First-principles data

| formula | space group | case | method | remark | result |
|---|---|---|---|---|---|
| GaSe | C2/m | N on Se's site, site 4i at 0.34 0 0.32, in the growth that favours it most | r2SCAN+rVV10 with HSE06 band edges | - | formation energy at the VBM for charge state +1 2.62 eV; formation energy at the VBM for charge state 0 2.19 eV; formation energy at the VBM for charge state -1 2.78 eV |
| Li8N2Te | I41md | C on N's site, in the growth that favours it most | r2SCAN with HSE06 band edges | - | formation energy at the VBM for charge state +1 1.21 eV; formation energy at the VBM for charge state 0 1.98 eV; formation energy at the VBM for charge state -1 3.94 eV |
| AgMg2InS4 | I-42m | antisite magnesium on the indium sublattice, under the most favorable growth conditions for the defect | r2SCAN with HSE06 band edges | - | formation energy at the VBM for charge state +1 0.92 eV; formation energy at the VBM for charge state 0 1.24 eV; formation energy at the VBM for charge state -1 1.91 eV |
| ordered Mg0.8Zn0.2Se | R3m | substitutional aluminum impurity at the zinc site, under the most favorable growth conditions for the defect | r2SCAN+rVV10 with HSE06 band edges | further charges may be stable | formation energy at the VBM for charge state +1 -1.93 eV; formation energy at the VBM for charge state -1 4.49 eV |
| CsOH·3H2O | P2_1/c | native cesium interstitial, under the most favorable growth conditions for the defect | r2SCAN+rVV10 with HSE06 band edges | - | formation energy at the VBM for charge state +1 -1.81 eV; formation energy at the VBM for charge state 0 4.58 eV |
| SrSnV2O8 | C2/c | antisite tin on the strontium sublattice, under the most favorable growth conditions for the defect | r2SCAN with HSE06 band edges | further charges may be stable | formation energy at the VBM for charge state +2 -3.48 eV; formation energy at the VBM for charge state +1 -0.70 eV; formation energy at the VBM for charge state 0 1.39 eV |
| Li2GeF6 (lithium hexafluorogermanate) | P4_2/mnm | native lithium interstitial, under the most favorable growth conditions for the defect | r2SCAN with HSE06 band edges | further charges may be stable | formation energy at the VBM for charge state +1 -4.61 eV |
| MgCuAs | P4/nmm | substitutional aluminum impurity at the magnesium site, under the most favorable growth conditions for the defect | r2SCAN with HSE06 band edges | further charges may be stable | formation energy at the VBM for charge state +1 1.27 eV; formation energy at the VBM for charge state 0 1.49 eV |
| Cs2RbInP2 | Ibam | missing phosphorus atom, under the most favorable growth conditions for the defect | r2SCAN+rVV10 with HSE06 band edges | - | formation energy at the VBM for charge state +3 -0.06 eV; formation energy at the VBM for charge state +2 -0.25 eV; formation energy at the VBM for charge state +1 -0.05 eV; formation energy at the VBM for charge state 0 1.23 eV; formation energy at the VBM for charge state -1 3.15 eV |
| CuZn3InS5 | P1 | substitutional cobalt impurity at the zinc site, under growth conditions most conducive to the defect, on the 1a site at (0.0, 0.2, 0.4) | r2SCAN with HSE06 band edges | further charges may be stable | formation energy at the VBM for charge state +3 0.94 eV; formation energy at the VBM for charge state 0 0.02 eV; formation energy at the VBM for charge state -1 2.18 eV |
| ordered Ge0.3125Si0.6875 | P1 | substitutional tin impurity at the germanium site, under growth conditions most conducive to the defect, on the 1a site at (0.49, 0.43, 0.69) | r2SCAN with HSE06 band edges | - | formation energy at the VBM for charge state 0 0.44 eV |
| orthorhombic perovskite bismuth indate | Pna2_1 | substitutional chlorine impurity at the oxygen site, under growth conditions most conducive to the defect, on the 4a site at (0.17, 0.16, 0.23) | r2SCAN with HSE06 band edges | - | formation energy at the VBM for charge state +1 0.08 eV; formation energy at the VBM for charge state 0 3.31 eV; formation energy at the VBM for charge state -1 7.15 eV |
| A-type Y2O3 | P-3m1 | interstitial O, in the growth that favours it most | r2SCAN with HSE06 band edges | - | formation energy at the VBM for charge state +2 1.61 eV; formation energy at the VBM for charge state +1 1.88 eV; formation energy at the VBM for charge state 0 1.65 eV; formation energy at the VBM for charge state -2 6.83 eV |
| sinnerite (Cu6As4S9) | - | substitutional erbium impurity at the copper site, under growth conditions most conducive to the defect, on the 1a site at (0.85, 0.94, 0.61) | r2SCAN with HSE06 band edges | further charges may be stable | formation energy at the VBM for charge state +2 1.58 eV; formation energy at the VBM for charge state 0 2.28 eV |
| YCuS2 | Pnma | substitutional chlorine impurity at the sulfur site, 4c position, (x, y, z) = (0.3, 0.25, 0.26), growth chemical potentials minimizing the defect's E_form | r2SCAN with HSE06 band edges | further charges may be stable | formation energy at the VBM for charge state +1 -0.54 eV; formation energy at the VBM for charge state -1 4.61 eV; formation energy at the VBM for charge state -3 10.89 eV |
| B-Ta2O5 | C2/c | interstitial Cu, in the growth that favours it most | r2SCAN with HSE06 band edges | further charges may be stable | formation energy at the VBM for charge state +3 -5.67 eV; formation energy at the VBM for charge state +2 -4.33 eV; formation energy at the VBM for charge state +1 -1.94 eV; formation energy at the VBM for charge state 0 2.73 eV |
| scheelite strontium tungstate | I4_1/a | substitutional chlorine impurity at the oxygen site, under the most favorable growth conditions for the defect | r2SCAN with HSE06 band edges | - | formation energy at the VBM for charge state +1 -1.67 eV; formation energy at the VBM for charge state 0 2.31 eV; formation energy at the VBM for charge state -1 8.75 eV |
| Zr2N2Se | P6_3/mmc | missing nitrogen atom, under the most favorable growth conditions for the defect | r2SCAN with HSE06 band edges | further charges may be stable | formation energy at the VBM for charge state +3 -1.25 eV; formation energy at the VBM for charge state +2 -1.08 eV; formation energy at the VBM for charge state +1 -0.62 eV; formation energy at the VBM for charge state 0 0.53 eV |
| MgHgO2 | R-3m | Fe on Mg's site, in equilibrium with the phases into which the crystal would decompose | r2SCAN with HSE06 band edges | - | formation energy at the VBM for charge state -1 4.80 eV |
| Ag6Mo10O33 | P-1 | missing silver atom, 2i site, fractional coordinates 0.35, 0.01, 0.25, in equilibrium with the competing phases the host would decompose into | r2SCAN with HSE06 band edges | further charges may be stable | formation energy at the VBM for charge state -1 2.23 eV |
| CaMgSi (calcium magnesium silicide) | Pnma | substitutional cobalt impurity at the magnesium site, under the most favorable growth conditions for the defect | r2SCAN with HSE06 band edges | - | formation energy at the VBM for charge state +1 1.79 eV; formation energy at the VBM for charge state 0 1.28 eV; formation energy at the VBM for charge state -1 1.38 eV; formation energy at the VBM for charge state -2 2.06 eV |
| Zn3InGaO6 | R3m | In on Ga's site, in the growth that favours it most | r2SCAN with HSE06 band edges | - | formation energy at the VBM for charge state 0 0.56 eV |
| PdSO4 | C2/c | C on O's site, site 8f at 0.17 0.06 0.79, in the growth that favours it most | r2SCAN with HSE06 band edges | further charges may be stable | formation energy at the VBM for charge state +2 2.81 eV; formation energy at the VBM for charge state +1 3.18 eV; formation energy at the VBM for charge state 0 4.11 eV |
| CdAlAsSe | R3m | substitutional dysprosium impurity at the cadmium site, under the most favorable growth conditions for the defect | r2SCAN+rVV10 with HSE06 band edges | - | formation energy at the VBM for charge state +1 0.41 eV; formation energy at the VBM for charge state 0 2.39 eV; formation energy at the VBM for charge state -1 4.79 eV |